First-principles data

CrSb2F (space group I4/mmm, No. 139) | DFT-r2SCAN | width of the hyperbolic frequency range 0.00 eV | mean imaginary dielectric constant ε₂ due to interband transitions at wavelengths of 800 to 2500 nm 38
CaTlSeCl (space group R3m, No. 160) | r2SCAN+rVV10 | exfoliation energy (E_exf) 18.2 meV Å⁻² | exfoliation energy 68 meV/atom | vacuum potential jump across the isolated layer 1.49 eV | vertical distance between the top and bottom atoms of a layer 4.90 Å
dinickel boride (101)/molybdenum phosphide (10-11) interface, fit 3 | r2SCAN+rVV10 | interfacial work of separation 3.88 J m⁻² | shortest film–substrate distance 2.14 Å | contact potential difference Φ(Ni2B) − Φ(MoP) 0.587 eV
AlTiHf2C (space group P4/mmm, No. 123) | DFT-r2SCAN | average volume per atom 16.6 A^3/atom